| compound | space group | theory | result |
|---|---|---|---|
| C$_{24}$H$_{18}$N$_{6}$ | P$\bar{1}$, No. 2 | r²SCAN+rVV10 shifted to the HSE06 gap | refractive index at long wavelengths 2.72; electronic permittivity 7.42; birefringence at long wavelengths 1.455; birefringence at 589 nm 3.217; onset of direct absorption at 1 per μm 0.53 eV |
| Nd$_{2}$ZrSe$_{5}$ (neodymium zirconium selenide) | Pnma, No. 62 | r²SCAN shifted to the HSE06 gap | refractive index at long wavelengths 3.03; electronic permittivity 9.19; refractive index at 589 nm 3.53; birefringence at long wavelengths 0.098; birefringence at 589 nm 0.219; onset of direct absorption at 1 per μm 1.92 eV |
| CaBi2FeO6 | R3 | r²SCAN+U shifted to the HSE06 gap | refractive index at long wavelengths 2.56; electronic permittivity 6.56; refractive index at 589 nm 2.51; birefringence at long wavelengths 0.167; birefringence at 589 nm 0.346; onset of direct absorption at 1 per μm 1.13 eV |
| UPb3Li2Se6 | C2/m, #12 | r²SCAN+rVV10 shifted to the HSE06 gap | refractive index at long wavelengths 2.87; electronic permittivity 8.24; refractive index at 589 nm 3.10; birefringence at long wavelengths 0.161; birefringence at 589 nm 0.154; onset of direct absorption at 1 per μm 1.97 eV |
| Sr2BiNiO6 | I4/m | r²SCAN+U shifted to the HSE06 gap | refractive index at long wavelengths 2.66; electronic permittivity 7.07; refractive index at 589 nm 3.25; birefringence at long wavelengths 0.092; birefringence at 589 nm 1.034; onset of direct absorption at 1 per μm 1.79 eV |
| TiSnF6 | Fm-3m | r²SCAN shifted to the HSE06 gap | refractive index at long wavelengths 1.61; electronic permittivity 2.58; refractive index at 589 nm 1.64; Abbe number 25; onset of direct absorption at 1 per μm 4.22 eV; calculated onset above band gap 0.30 eV |
| C$_{9}$H$_{16}$B$_{10}$N$_{2}$ | P$\bar{1}$, No. 2 | r²SCAN+rVV10 shifted to the HSE06 gap | refractive index at long wavelengths 1.82; electronic permittivity 3.31; refractive index at 589 nm 1.86; birefringence at long wavelengths 0.252; birefringence at 589 nm 0.287; Abbe number 29 |
| Bi$_{12}$SnO$_{20}$ (bismuth tin oxide) | I23, No. 197 | r²SCAN shifted to the HSE06 gap | refractive index at long wavelengths 2.33; electronic permittivity 5.42; refractive index at 589 nm 2.43; Abbe number 18; onset of direct absorption at 1 per μm 3.98 eV; calculated onset above band gap 0.47 eV |